First-principles data

* monoclinic Ag3 Co1 Cu4 (space group P2/m, no. 10): DFT-HSE06 (remark: another spin order may be lower) total magnetic moment per formula unit 2.01 μB
* orthorhombic Ge1 Ho2 Mg1 O6 (space group Pca2$_{1}$, no. 29): DFT-HSE06 (remark: 4f moments left out) total spin moment 0.00 μB/formula unit
* antifluorite Na$_{2}$O: DFT-r2SCAN magnetic moment 0.00 μB/formula unit
* Zr2Cu3Ga (space group R-3m): DFT-PBEsol (remark: another spin order may be lower) magnetic moment 1.59 μB per formula unit